DFT results

With PET-OMat-S (machine-learned potential), we obtain for CaInAl intermetallic (P$\bar{6}$2m) a volume of the unit cell (Z = 3) of 227.3 Å³.

With optPBE-vdW, we obtain for Ga2S2Te (I41md) a volume of the unit cell of 534.5 Å³ and a number of atoms in the cell of 20.

Calculations on WCr$_{2}$Al intermetallic (Fm$\bar{3}$m) with r2SCAN yield a cell volume V of 218.4 Å³ and a number of atoms in the cell of 16.

Calculations on Co (R$\bar{3}$m) with PBEsol yield a volume of the unit cell (hexagonal axes) of 421.1 Å³, a number of atoms in the cell of 39 and a volume per atom of 10.80 Å³.

With PBE, we obtain for SrCo$_{9}$Sn$_{2}$ intermetallic (P4/mbm) a volume of the unit cell of 339.6 Å³ and a number of formula units Z of 2.

With PBE, we obtain for cadmium mercury sulfide (CdHgS$_{2}$) (P$\bar{4}$m2) a cell volume V of 107.5 Å³, a number of formula units Z of 1 and a volume per atom of 26.87 Å³.

Calculations on Nb$_{2}$RhGa intermetallic (Pmmm) with PBEsol yield a conventional cell volume of 61.97 Å³ and a number of atoms in the cell of 4.

Calculations on cadmium zinc sulfide (CdZnS$_{2}$) (P3m1) with rev-vdW-DF2 yield a conventional cell volume of 91.59 Å³ and a number of formula units Z of 1.

Calculations on indium aluminum arsenide (InAl$_{2}$As$_{3}$) (P3m1) with PBEsol yield a unit cell volume (6 atoms) of 147.6 Å³.

With LDA, we obtain for rock-salt GeSe a cell volume V of 167.2 Å³, a number of atoms in the cell of 8 and a volume per atom of 20.90 Å³.

With vdW-DF2, we obtain for Ti5Si3 (P63/mcm) a volume of the conventional unit cell of 258.4 Å³ and a number of atoms in the cell of 16.

Calculations on barium zinc antimonide (BaZnSb$_{2}$) (I4/mmm) with PBE yield a unit cell volume (Z = 4) of 490.4 Å³.

Calculations on Sc$_{2}$GeO$_{4}$ (R$\bar{3}$m) with r2SCAN yield a volume of the conventional unit cell (hexagonal axes, Z = 3) of 277.2 Å³.

Calculations on Bi$_{4}$Sb$_{2}$Se$_{3}$ (P$\bar{3}$m1) with MACE-MPA-0+D3(BJ) (machine-learned potential) yield a unit cell volume of 267.1 Å³, a number of formula units Z of 1 and a volume per atom of 29.68 Å³.

Calculations on ScB3N4 (Pm) with PBEsol yield a unit cell volume (8 atoms) of 64.61 Å³.

With r2SCAN, we obtain for Mo$_{3}$S$_{3}$Br (R$\bar{3}$) a conventional cell volume (hexagonal axes, 42 atoms) of 835.4 Å³ and a volume per atom of 19.89 Å³.

With PBEsol, we obtain for platinum palladium silicide (PtPdSi) (Amm2) a cell volume V (Z = 6) of 253.2 Å³.

Calculations on cobalt nickel indium antimonide (CoNi$_{2}$InSb) (P$\bar{6}$m2) with r2SCAN+rVV10 yield a volume of the unit cell of 75.50 Å³, a number of formula units Z of 1 and a volume per atom of 15.10 Å³.

With rev-vdW-DF2, we obtain for ScSiSe$_{3}$ (R$\bar{3}$) a unit-cell volume (hexagonal axes) of 728.0 Å³, a number of atoms in the cell of 30 and a volume per atom of 24.27 Å³.

With r2SCAN+U, we obtain for SrFe5OsO11 (Pnma) a conventional cell volume (Z = 4) of 791.3 Å³.

With r2SCAN, we obtain for AgSn4(PO4)6 (P-1) a unit cell volume (Z = 1) of 462.7 Å³.

Calculations on MgIr$_{2}$Sn$_{2}$ intermetallic (P4/nmm) with HSE12s yield a cell volume (Z = 2) of 202.8 Å³.

With MACE-MPA-0 (machine-learned potential), we obtain for niobium molybdenum boride (NbMoB$_{4}$) (Pmmm) a unit cell volume (Z = 1) of 54.60 Å³ and a volume per atom of 9.099 Å³.

With r2SCAN, we obtain for CrSn$_{2}$ intermetallic (P6$_{2}$22) (remark: not the ground state) a unit cell volume (Z = 3) of 201.7 Å³ and a volume per atom of 22.41 Å³.